{"compound": "rhombohedral AmCu3Te3", "space_group": "#148", "method": "r²SCAN", "states at Fermi level with spin-orbit coupling [per eV per atom]": 0.57}
{"compound": "cubic AuHfNi4", "space_group": "#216", "method": "r²SCAN", "states at Fermi level with spin-orbit coupling [per eV per atom]": 0.63}
{"compound": "Sb2AsP", "space_group": "R3m", "method": "r²SCAN+rVV10", "states at Fermi level with spin-orbit coupling [per eV per atom]": 0.07}
{"compound": "orthorhombic MgPt2Sr2", "space_group": "#71", "method": "r²SCAN", "states at Fermi level with spin-orbit coupling [per eV per atom]": 0.45}
{"compound": "tetragonal AuCa2Pd3Sb4", "space_group": "#115", "method": "r²SCAN", "states at Fermi level with spin-orbit coupling [per eV per atom]": 0.32}
{"compound": "orthorhombic Ca6Mg5Sn", "space_group": "#65", "method": "r²SCAN", "states at Fermi level with spin-orbit coupling [per eV per atom]": 0.61}
{"compound": "orthorhombic AuGa3La", "space_group": "#63", "method": "r²SCAN", "states at Fermi level with spin-orbit coupling [per eV per atom]": 0.36}
{"compound": "tetragonal Pt9Zn2Zr", "space_group": "#123", "method": "r²SCAN", "states at Fermi level with spin-orbit coupling [per eV per atom]": 0.73, "cohesive energy with spin-orbit coupling [eV/atom]": 5.18}
{"compound": "tetragonal AgBa2Pt3Zn4", "space_group": "#115", "method": "r²SCAN", "states at Fermi level with spin-orbit coupling [per eV per atom]": 0.36}
{"compound": "tetragonal Hf4Mn3Ru", "space_group": "#123", "method": "r²SCAN", "states at Fermi level with spin-orbit coupling [per eV per atom]": 0.58, "cohesive energy with spin-orbit coupling [eV/atom]": 5.22}
{"compound": "Pd9Ag2Sb", "space_group": "P4/mmm", "method": "r²SCAN", "states at Fermi level with spin-orbit coupling [per eV per atom]": 0.69}
{"compound": "tetragonal niobium diantimonide", "space_group": "#140", "method": "r²SCAN", "states at Fermi level with spin-orbit coupling [per eV per atom]": 0.63}